Computed values

At the r²SCAN level, orthorhombic Ga₆IrRu₅ (space group Immm) shows a closest Ru–Ga contact distance of 2.59 Å and a closest Ir–Ga contact distance of 2.61 Å.
At the HSE06 level, tetragonal Zn₂GeS₄ (space group I4̄) shows a calculated minimum direct energy gap of 3.11 eV and a calculated energy gap including spin-orbit interaction of 3.08 eV.